[HSE06+SOC] MgZn2F6 (P42/mnm), positive charge carriers (holes): Seebeck coefficient at 300 K (doping 1e+18 per cm³) = 771 μV/K, Seebeck coefficient at 300 K (doping 1e+19 per cm³) = 573 μV/K, Seebeck coefficient at 300 K (doping 1e+20 per cm³) = 374 μV/K, Seebeck coefficient at 300 K (doping 1e+21 per cm³) = 176 μV/K
[HSE06+SOC] Zr2Pd2InSb (I-42d): undoped conductivity over relaxation time (a, 300 K) = 1.5e-05 ×10¹⁸ per Ω m s, undoped conductivity over relaxation time (a, 600 K) = 0.024 ×10¹⁸ per Ω m s, undoped conductivity over relaxation time (a, 900 K) = 0.35 ×10¹⁸ per Ω m s, undoped conductivity over relaxation time (c, 300 K) = 1.4e-05 ×10¹⁸ per Ω m s, undoped conductivity over relaxation time (c, 600 K) = 0.023 ×10¹⁸ per Ω m s, undoped conductivity over relaxation time (c, 900 K) = 0.33 ×10¹⁸ per Ω m s
[r2SCAN+U] MnAl7W8O32 (Cm): largest atomic moment = 3.45 μB, magnetisation = 0.00 T, lead of parallel spins over the best other order = -25 meV per magnetic atom
[r2SCAN+rVV10] SrSb2 (P21/m): bulk over shear modulus = 1.74, longitudinal sound speed = 3.35 km/s, transverse sound speed = 1.92 km/s, mean sound speed = 2.13 km/s, Debye temperature = 200 K, minimum lattice thermal conductivity = 0.40 W/(m K)
[r2SCAN+rVV10 with HSE06 band edges] InTe (R-3m), N on the Te site (N_Te), under the most favorable growth conditions for the defect: formation energy with Fermi level in mid gap = 2.26 eV
[r2SCAN meta-GGA] La10Os7Ir3Si10 (P21): elongation of the equilibrium shape = 1.03, flatness of the equilibrium shape = 1.01, mean surface energy of the equilibrium shape = 1.30 J/m², formation energy of a 5 nm particle = -0.523 eV per atom, sphericity of the equilibrium shape = 0.94
[r2SCAN meta-GGA] BaY2PdO5 (P4/mbm), at 600 K: frequency below which heat is carried (50%) = 74 cm-1, frequency below which heat is carried (90%) = 404 cm-1
[r2SCAN+rVV10] amorphous IGZO (In:Ga:Zn = 61:32:7) (remark: a learned potential made the glass): density = 6.31 g/cm³
[HSE06 hybrid DFT] Li2CdSiSe3Te (Cm): computed band gap = 2.33 eV
[r2SCAN meta-GGA] La8AgGa2 (C2/m): volume = 31.4 Å³/atom
[r2SCAN meta-GGA] Mg4V2O9 (P-3c1), calculated at 300 K: frequency below which heat is carried (50%) = 93 cm-1, frequency below which heat is carried (90%) = 219 cm-1
[r2SCAN+rVV10] TlScTe2 (R-3m): mean Bader basin volume (Tl) = 30.9 Å³, mean Bader basin volume (Sc) = 12.0 Å³, mean Bader basin volume (Te) = 40.7 Å³